crystal & symmetry & theory & remark & average electron effective mass [m0] & observed \\
\hline
Li$_{2}$InAlSe$_{4}$ & I$\bar{4}$, tetragonal & HISS & - & 0.28 & - \\
Sn$_{2}$GeSiO$_{8}$ & P2/m, monoclinic & GGA-PBEsol & - & 0.23 & - \\
BaSrTa$_{2}$O$_{7}$ & Immm, orthorhombic & r²SCAN & - & 0.50 & - \\
Sr$_{2}$CuO$_{2}$I$_{2}$ & I4/mmm, tetragonal & r2SCAN+rVV10 & - & 1.10 & - \\
Ac2CoMnO6 & Fm-3m & r2SCAN+U & - & 0.75 & - \\
La$_{2}$ZrO$_{5}$ & Pnma, orthorhombic & r²SCAN & - & 2.60 & - \\
K$_{3}$TlCl$_{6}$ & P2$_{1}$/c, monoclinic & r2SCAN+rVV10 & - & 1.90 & - \\
K8H3Cl4F & R-3m & r2SCAN+rVV10 & - & 0.63 & - \\
NaIn$_{3}$Sb$_{2}$Te$_{2}$ & P$\bar{4}$m2, tetragonal & r2SCAN+SOC & doubtful: the gap is so narrow that the bands may be inverted & 0.06 & - \\
MgNbOsAl & F$\bar{4}$3m, cubic & r²SCAN & - & 0.34 & - \\
SbNO & Cc, monoclinic & mTASK & - & 0.63 & - \\
Ba$_{3}$FeUSe$_{6}$ & R$\bar{3}$c, rhombohedral & r2SCAN+rVV10 & - & 2.70 & - \\
Y2VAsO8 & I-4m2 & GLLB-SC & - & 2.94 & - \\
NaAc$_{3}$Mn$_{2}$O$_{9}$ & P$\bar{3}$m1, trigonal & r2SCAN+U & - & 1.20 & - \\
Ca$_{6}$Cr$_{2}$N$_{6}$H & R$\bar{3}$, rhombohedral & r²SCAN & - & 3.50 & - \\
Li$_{2}$Sc$_{2}$STe$_{3}$ & C2, monoclinic & r²SCAN & - & 1.14 & - \\
BaSr$_{5}$As$_{4}$ & C2/m, monoclinic & r2SCAN+rVV10 & - & 0.52 & - \\
MgSc2SiO6 & R-3 & GGA-PBEsol & - & 1.69 & - \\
Rb$_{2}$AsOF$_{5}$ & I4mm, tetragonal & SCAN & - & 0.81 & - \\
zinc-blende cuprous chloride & F$\bar{4}$3m, cubic & r²SCAN & - & 0.29 & electron mass = 0.4 m_e (cubic (Td), single crystal) \\
AgAlSnTe$_{3}$S & P1, triclinic & r²SCAN & doubtful & 0.49 & - \\